First-principles data

Formula  Symmetry  Method  Remark  Result
SrLa2SnO6  P21/c  GGA-PBEsol  -  unit cell volume (Z = 2) 309.5 Å³; volume per atom 15.47 Å³
LiSc2In  Cmcm  HSE06  -  unit cell volume 345.2 Å³; number of atoms in the cell 16
C15 Laves phase BaPd2  -  r²SCAN  -  unit cell volume (24 atoms) 514.6 Å³
CuNiF4  Cmmm  SevenNet-0 (machine-learned potential)  -  unit cell volume (12 atoms) 139.7 Å³; volume per atom 11.64 Å³
Si3GeO8  C2  MACE-MPA-0 (machine-learned potential)  -  unit cell volume 376.9 Å³; number of formula units Z 2; volume per atom 15.70 Å³
hydrocyanic acid  Imm2  rev-vdW-DF2  -  unit cell volume (6 atoms) 79.74 Å³
CdZnPt2F12  P-1  GGA-PBEsol  -  unit cell volume 203.3 Å³; number of formula units Z 1; volume per atom 12.71 Å³
zinc gallium selenide  Fd-3m  GAM  -  unit cell volume (56 atoms) 1343 Å³; volume per atom 23.99 Å³
Cd4SnSiO8  F-43m  GGA-PBEsol  -  unit cell volume 719.8 Å³; number of formula units Z 4
ErNi2Si2  I4/mmm  r²SCAN  -  unit cell volume 145.1 Å³; number of atoms in the cell 10; volume per atom 14.51 Å³
VRh4Zn3  Pmmm  r²SCAN  -  unit cell volume (Z = 1) 107.0 Å³
AgBS2  C2/c  HSE06  doubtful: it relaxed to a cell whose proportions differ from the given one's by over 8%  unit cell volume (16 atoms) 345.5 Å³; volume per atom 21.59 Å³
Ba2SrRu3O9  R-3m  SevenNet-0 (machine-learned potential)  -  unit cell volume (hexagonal axes, Z = 3) 630.1 Å³; volume per atom 14.00 Å³
In4Sb3  R-3m  rev-vdW-DF2  -  unit cell volume (hexagonal axes, Z = 3) 603.1 Å³; volume per atom 28.72 Å³
potassium vanadium trifluoride  C2221  r²SCAN+U  -  unit cell volume 587.2 Å³; number of atoms in the cell 40
Ba2CuNiO4  C2/m  SevenNet-l3i5+D3(BJ) (machine-learned potential)  -  unit cell volume (16 atoms) 253.4 Å³